DFT results

At the DFT (r2SCAN) level, intermetallic Zn₅Ga₂ (space group I4/mmm, No. 139) shows a Vzz(Ga) of 1.99 ×10²¹ V/m², a Ga quadrupolar asymmetry parameter ηQ of 0.00, a magnitude of e²qQ/h at the Ga site of 8.22 MHz and a highest NQR transition frequency for Ga of 4.11 MHz. According to DFT (r2SCAN), the (101̄0) facet of TiSnO₃ (titanium tin oxide) (space group R3m, No. 160) has a surface energy γ of 0.7 J/m². At the PBEsol+D3 level, H1 P1 Sr1 (space group R3m, No. 160) shows a θD^el of 339.9 K. At the r²SCAN with HSE06 band edges level, Al_Mg in Mg₃MoN₄ (magnesium molybdenum nitride) (space group Pmn2₁, No. 31) (Wyckoff site 4b, x = 0.25, y = 0.33, z = 0.5, at equilibrium with the host's decomposition phases) (remark: further charges may be stable) shows a formation energy in the +1 charge state with the Fermi level at the valence band maximum of -1.65 eV and a formation energy in the 0 charge state with the Fermi level at the valence band maximum of 1.66 eV. At the DFT (r2SCAN) level, intermetallic Pr₂Co₁₅Al₂ (space group R3̄m, No. 166) (remark: 4f moments left out) shows a net spin moment of 1.2 μB per atom. According to r²SCAN with HSE06 band edges, Cl_O in Ag1 I3 O8 (space group Pnc2, No. 30) (4c site at fractional coordinates (0.08, 0.25, 0.41), chemical potentials from the compound's predicted decomposition products) has a formation energy in the +1 charge state with the Fermi level at the valence band maximum of 0.25 eV, a formation energy in the 0 charge state with the Fermi level at the valence band maximum of 2.31 eV and a formation energy in the -1 charge state with the Fermi level at the valence band maximum of 4.12 eV. At the hybrid DFT (HSE06) level, pyrochlore Ca₂Ta₂O₇ shows a computed smallest direct gap of 3.85 eV, a computed energy gap including spin-orbit interaction of 3.80 eV, a density of 6.48 g/cc and a ΔE vs. competing phases of 14 meV/atom. At the r²SCAN+U level, MgFeIrO₆ (magnesium iron iridium oxide) (space group P3̄1c, No. 163) shows a √⟨u²⟩ per Cartesian component for Mg at 298 K of 0.074 angstrom, a √⟨u²⟩ per Cartesian component for Fe at 298 K of 0.072 angstrom, a √⟨u²⟩ per Cartesian component for Ir at 298 K of 0.053 angstrom and a √⟨u²⟩ per Cartesian component for O at 298 K of 0.074 angstrom.